Calculated properties

Formula  Space group  Theory  Real part of the dielectric function at 633 nm  ε″(633 nm)
Bi3AgBa  #31  r2SCAN+rVV10  -3.0  18
ScRh3Zn2  P-3m1  DFT (r2SCAN)  -3.1  19
PtLaSi  #109  DFT (r2SCAN)  -3.5  12
Hf4GePN2  #187  DFT (r2SCAN)  -0.90  22
Au2Ru3Y8  #65  DFT (r2SCAN)  0.70  17
Ir2NiY2  #71  DFT (r2SCAN)  -1.3  20
Ag2YSr  #123  DFT (r2SCAN)  -1.4  5.1
GaIn5Sr  #123  DFT (r2SCAN)  -20  24
TiFe2Sr3O9  #123  r2SCAN+U  4.0  2.8
HfZr2RhAu2Al3  Amm2  DFT (r2SCAN)  1.0  20
ordered Ta0.5Nb1.5Ga  #65  DFT (r2SCAN)  2.2  28
Zn2Au4AgSi  #166  DFT (r2SCAN)  -20  15
Au2In3Al  P-4m2  DFT (r2SCAN)  3.3  17
ScY3Sb2  #71  r2SCAN+rVV10  4.3  8.7
Al2IrBa  #63  DFT (r2SCAN)  -3.1  6.8
Ir8MgY3  #160  DFT (r2SCAN)  -12  41
Zn3Cu7Y2  #10  DFT (r2SCAN)  -14  8.1
Ga2Pt8Nb  #12  DFT (r2SCAN)  7.3  34
CaPt2Ge2  P4/nmm  DFT (r2SCAN)  -11  13
Rh2SiAs  Pmc21  DFT (r2SCAN)  14  18
Sc3GeTe2  #15  DFT (r2SCAN)  7.5  11
SrCuGe2  Cmcm  DFT (r2SCAN)  0.65  11
Pd4Sn3  I4/mmm  DFT (r2SCAN)  -13  17
GaV4C2As  #187  DFT (r2SCAN)  6.2  19